We ran r2SCAN+D3(BJ)-ATM on tetragonal hafnium germanate (HfGeO₄) [No. 141] and found that its volume of the conventional unit cell is 277.3 Å³ and its number of formula units Z is 4.

When tetragonal cadmium indium sulfide (CdIn₂S₄) [No. 87] is calculated with PET-OMAD-S (machine-learned potential), the unit cell volume is 351.7 Å³ and the number of atoms in the cell is 14.

When cubic FeNiO₆Sr₂ [No. 225] is calculated with r²SCAN, the cell volume V (40 atoms) is 438.0 Å³.

When tetragonal dinickel silicide (Ni₂Si) [No. 139] is calculated with r²SCAN, the unit cell volume is 72.90 Å³, the number of formula units Z is 2 and the volume per atom is 12.15 Å³.

We ran GGA-PBEsol on rhombohedral AlMg [No. 166] and found that its volume of the unit cell (hexagonal axes, 6 atoms) is 114.6 Å³.

When CuHg2GaSe3S [Cc] is calculated with r²SCAN, the unit cell volume is 784.5 Å³ and the number of formula units Z is 4.

We ran GGA-PBEsol on Pb2ScNbO6 [Pmm2] and found that its unit cell volume (10 atoms) is 136.6 Å³.

We ran GGA-PBE on orthorhombic CoSi₂Ta [No. 47] and found that its cell volume is 53.58 Å³ and its number of formula units Z is 1.

When HfNbZr2Ti4As4 [Amm2] is calculated with r²SCAN, the unit cell volume (24 atoms) is 413.0 Å³.

When monoclinic C₁₆H₁₀HgN₄S₄ [No. 5] is calculated with rVV10, the unit cell volume is 859.2 Å³, the number of atoms in the cell is 70 and the volume per atom is 12.27 Å³.

We ran r²SCAN on orthorhombic AlGaO₄Zn [No. 74] and found that its volume of the unit cell (Z = 4) is 276.3 Å³.

When tetragonal Hf₂O₈SiTi [No. 119] is calculated with PET-OMat-S+D3(BJ) (machine-learned potential), the volume of the unit cell (24 atoms) is 275.8 Å³ and the volume per atom is 11.49 Å³.

When half-Heusler HfRuSb is calculated with r²SCAN, the cell volume (12 atoms) is 248.0 Å³.

When trigonal Ag₂BiSn [No. 156] is calculated with GGA-PBEsol, the unit cell volume is 379.4 Å³ and the number of formula units Z is 4.

When monoclinic CsMnO₄Te [No. 12] is calculated with PBE+U, the cell volume V is 551.3 Å³ and the number of formula units Z is 4.

We ran TM on rhombohedral CNaO₃ [No. 167] and found that its cell volume (hexagonal axes) is 365.4 Å³ and its number of formula units Z is 6.

We ran GGA-PBE on wurtzite InP [P63mc] and found that its cell volume (Z = 2) is 105.1 Å³ and its volume per atom is 26.28 Å³.

When PdAu2Zn6 [C2/m] is calculated with PET-MAD-S 1.6 (machine-learned potential), the unit cell volume is 266.2 Å³, the number of atoms in the cell is 18 and the volume per atom is 14.79 Å³.

When triclinic KLi₄NbO₅ [No. 2] is calculated with GGA-PBEsol, the volume of the conventional unit cell is 237.6 Å³ and the number of atoms in the cell is 22.

When rhombohedral IrRbS₂ [No. 166] is calculated with GGA-PBEsol, the cell volume (hexagonal axes) is 245.2 Å³, the number of atoms in the cell is 12 and the volume per atom is 20.43 Å³.

We ran SevenNet-l3i5 (machine-learned potential) on monoclinic CaCu₂Mg₂ [No. 12] and found that its cell volume is 216.7 Å³, its number of atoms in the cell is 10 and its volume per atom is 21.67 Å³.

We ran r2SCAN+rVV10 on SrPdTeO6 [P312] and found that its unit-cell volume (9 atoms) is 124.9 Å³.

When V2Sn [I4/mmm] is calculated with AM05, the volume of the unit cell is 92.04 Å³ and the number of atoms in the cell is 6.

When cubic beryllium telluride (BeTe) [No. 216] is calculated with PET-MAD-S 1.6 (machine-learned potential), the cell volume V is 181.2 Å³ and the number of formula units Z is 4.